orthorhombic AlITe [Pnnm, #58]
functional: HSE06
computed band-gap energy: 3.06 eV

tetragonal Ge4NbTa2Ti [I-4m2, #119]
functional: PET-OMAD-S (machine-learned potential)
atomic volume: 17.4 Å3/atom

trigonal Ca2I6Th [P3m1, #156]
functional: r2SCAN+rVV10
atomic volume: 38.8 Å3/atom

orthorhombic HfSnTe4 [Pmn21, #31]
functional: r2SCAN+rVV10
crystal density: 6.61 g/cm³
energy relative to competing phases: 46 meV/atom
cohesive energy of the solid: 3.91 eV atom⁻¹